SnTi$_{3}$H (Pm$\bar{3}$m, No. 221) was studied in DFT-HSE06, where its unit-cell volume (5 atoms) equals 71.52 Å³.